Task: estimate the mTASK result for MoMn2O6 (space group P-31m) (remark: other calculations of this phase find no net moment).
Answer: total spin moment per formula unit 8.00 μB

Q: What does OFR2 give for FePt3 (space group P4/mmm) (remark: not the ground state)?
A: The total magnetic moment is 3.76 μB/formula unit.

Q: What does r2SCAN+rVV10 give for MnZrTe4 (space group No. 10)?
A: The magnetic moment is 3.23 μB per formula unit.

Task: estimate the r2SCAN result for Mg2Ag5Ga3 (space group C2/c).
Answer: magnetic moment 0.00 μB per formula unit

Task: estimate the r2SCAN result for Mo2P (space group No. 38).
Answer: total magnetic moment 0.00 μB/formula unit

Q: What does r2SCAN give for K4AuO4 (space group No. 87)?
A: The total magnetic moment per formula unit is 1.00 μB.

Q: What does r2SCAN+rVV10 give for Cs2MnVS4 (space group No. 70)?
A: The magnetic moment is 4.0 μB per formula unit.

Q: What does r2SCAN give for NaRuWO6 (space group F-43m)?
A: The net magnetic moment is 0.00 μB/formula unit.